At the r²SCAN+rVV10 level, TaMoSe2S2 (P-6m2) shows a theoretical electronic band gap Eg with SOC included of 0.00 eV.

According to HSE06, Ba2Au2BiAs (P-6m2) has a theoretical electronic band gap Eg with SOC included of 0.00 eV.

According to HSE06, PbBi2RuO8 (#10) has a theoretical electronic band gap Eg with SOC included of 0.00 eV.

According to HSE06, Sc3Te4 (#55) has a theoretical electronic band gap Eg with SOC included of 0.00 eV.

At the HSEsol level, MgCd5Si6P12 (#7) shows a theoretical electronic band gap Eg with SOC included of 2.29 eV, a D_calc of 3.75 g cm⁻³ and an energy relative to competing phases of 2 meV per atom.

According to HSE06, HfZr3Si4 (Pm) has a theoretical electronic band gap Eg with SOC included of 0.00 eV.

At the HSE06 level, Pb3CdZn2O6(OH)6 (P21/c) shows a theoretical electronic band gap Eg with SOC included of 1.73 eV.

At the r²SCAN level, NbV3Sn2C2 (#156) shows a theoretical electronic band gap Eg with SOC included of 0.00 eV.

According to HSE06, a configurationally random alloy of Ge0.889Sn0.111 (#227) has a theoretical electronic band gap Eg with SOC included of 0.29 eV and a theoretical band gap bowing parameter of 2.41 eV.

According to HSE06, Ba2ZrTaS6 (P21/c) has a theoretical electronic band gap Eg with SOC included of 0.00 eV.

According to r²SCAN, Ca3Au7Si4 (#12) has a theoretical electronic band gap Eg with SOC included of 0.00 eV.

According to r²SCAN, BaLaPt2Zn2 (#164) has a theoretical electronic band gap Eg with SOC included of 0.00 eV.

According to HSE06, a configurationally random alloy of Ba0.5Sr0.5S3 (#113) has a theoretical electronic band gap Eg with SOC included of 2.50 eV and a theoretical band gap bowing parameter of 0.01 eV.

According to r²SCAN, In3Sn2Bi (#11) has a theoretical electronic band gap Eg with SOC included of 0.00 eV.

At the r²SCAN level, Cu2AgAu6 (#12) shows a theoretical electronic band gap Eg with SOC included of 0.00 eV.

At the r²SCAN level, BaPtCuGa5 (#44) shows a theoretical electronic band gap Eg with SOC included of 0.00 eV.

At the r²SCAN level, Ca2LaAu (#62) shows a theoretical electronic band gap Eg with SOC included of 0.00 eV.

At the r²SCAN level, La2Ni3Sn5 (#72) shows a theoretical electronic band gap Eg with SOC included of 0.00 eV.

According to HSE06, Ag5SbTe6 (#12) has a theoretical electronic band gap Eg with SOC included of 0.00 eV.

At the HSE06 level, a configurationally random alloy of ZnSn0.375Ge0.625As2 (#122) shows a theoretical electronic band gap Eg with SOC included of 0.85 eV and a theoretical band gap bowing parameter of 0.24 eV.

At the r²SCAN level, HfMn4Ni15 (#123) shows a theoretical electronic band gap Eg with SOC included of 0.00 eV.

According to HSE06, Y3RuI3 (#11) has a theoretical electronic band gap Eg with SOC included of 0.00 eV.

According to r²SCAN, Ag5Sb3 (#65) has a theoretical electronic band gap Eg with SOC included of 0.00 eV.

According to r²SCAN+rVV10, CaScBi (#139) has a theoretical electronic band gap Eg with SOC included of 0.00 eV.